formula	space group	method	result
orthorhombic FeAlGa	No. 43	SOGGA	unit-cell volume (Z = 8) 298.9 Å³
triclinic Ni5Rh2Pd2	No. 2	r²SCAN	unit-cell volume (9 atoms) 112.0 Å³